triclinic ScB2CO6 [#2] was studied in DD-r2SCANH, where its theoretical band gap equals 6.56 eV.
MoSi2-type OsAl2 was studied in GW (G0W0@PBEsol), where its theoretical band gap equals 0.93 eV.
Within HSE06, tetragonal Sr2RhH5 [#107] is found to have a theoretical band gap of 1.11 eV.
Within HSE06, double perovskite LiLa2TaO6 is found to have a theoretical band gap of 5.63 eV.